First-principles data

According to r2SCAN, ZnGa$_2$SiAs$_4$ (I$\bar{4}$2m, #121) has a volume of the conventional unit cell (Z = 2) of 353.6 Å³.
At the r2SCAN+rVV10 level, ordered AlTe$_{0.5}$S$_{2.5}$ (R$\bar{3}$m, #166) shows a volume of the conventional unit cell (hexagonal axes, 24 atoms) of 498.5 Å³ and a volume per atom of 20.77 Å³.
At the r2SCAN level, SrSiN$_2$ (Pna2$_1$, #33) shows a volume of the conventional unit cell of 217.1 Å³ and a number of formula units Z of 4.
At the PBE+D3(BJ) level, SbInSe$_2$Te (Cm, #8) shows a volume of the conventional unit cell of 544.0 Å³ and a number of formula units Z of 4.
At the PET-OMAD-S (machine-learned potential) level, Hf$_3$Zr$_3$C$_2$N$_2$ (Pm, #6) shows a volume of the conventional unit cell of 143.9 Å³, a number of formula units Z of 1 and a volume per atom of 14.39 Å³.
According to PET-OMat-S (machine-learned potential), MgCd$_3$PdPtCu$_6$ (R3m, #160) has a volume of the conventional unit cell (hexagonal axes) of 555.7 Å³, a number of formula units Z of 3 and a volume per atom of 15.43 Å³.
At the PBEsol level, TaSi$_3$C$_3$Sn (P3m1, #156) shows a volume of the conventional unit cell (8 atoms) of 109.8 Å³.
According to r2SCAN+D4, Nb$_2$TeO$_7$ (P2$_1$/c, #14) has a volume of the conventional unit cell of 505.6 Å³ and a number of atoms in the cell of 40.
At the PBEsol level, zinc-blende AlAs (F-43m) shows a volume of the conventional unit cell (8 atoms) of 183.3 Å³.
At the HSE06+D3 level, SnPtS$_4$ (P$\bar{3}$m1, #164) shows a volume of the conventional unit cell of 250.3 Å³, a number of formula units Z of 2 and a volume per atom of 20.86 Å³.
According to r2SCAN+SOC, LaAuGa$_2$ (R$\bar{3}$m, #166) has a volume of the conventional unit cell (hexagonal axes, 12 atoms) of 265.3 Å³ and a volume per atom of 22.11 Å³.
At the PET-OMat-S (machine-learned potential) level, CoIr$_7$ (Fm$\bar{3}$m, #225) shows a volume of the conventional unit cell of 452.7 Å³, a number of atoms in the cell of 32 and a volume per atom of 14.15 Å³.